First-principles data

HSE06 predicts that LaAsTe [P4/nmm] has a theoretical band gap with spin-orbit coupling of 0.00 eV. r²SCAN+rVV10 gives BiSnSe [R3m, rhombohedral] a theoretical band gap with spin-orbit coupling of 0.00 eV. HSE06 gives Li2SrCu2Sb2 [R-3m] a theoretical band gap with spin-orbit coupling of 0.00 eV. r2SCAN gives Th2Hg3Sn3 [Pmmm] a theoretical band gap with spin-orbit coupling of 0.00 eV. HSE06 predicts that a substitutionally disordered alloy of Ca₀.₁Sr₀.₉WO₄ [I4₁/a, tetragonal] has a theoretical band gap with spin-orbit coupling of 5.98 eV and a theoretical gap bowing of 0.11 eV. HSE06 gives a random alloy of In0.889Al0.111Sb [F-43m] a theoretical band gap with spin-orbit coupling of 0.35 eV, a theoretical gap bowing of 0.16 eV and a bowing with spin-orbit coupling of 0.04 eV. r2SCAN gives Gd3Ir [Pnma] a theoretical band gap with spin-orbit coupling of 0.00 eV. HSE06 gives YAl₇N₈ [Cm, monoclinic] a theoretical band gap with spin-orbit coupling of 4.53 eV. r²SCAN+rVV10 gives La₆RuIr₂Cl₃ [C2/m, monoclinic] a theoretical band gap with spin-orbit coupling of 0.00 eV. r2SCAN gives Ca₁₂Au₅N₂ [C2/m, monoclinic] a theoretical band gap with spin-orbit coupling of 0.00 eV. r²SCAN+rVV10 predicts that Ca₂IrSb₂ [C2/m, monoclinic] has a theoretical band gap with spin-orbit coupling of 0.00 eV. r2SCAN predicts that Sr5In2Al3Sn [P-6m2] has a theoretical band gap with spin-orbit coupling of 0.00 eV.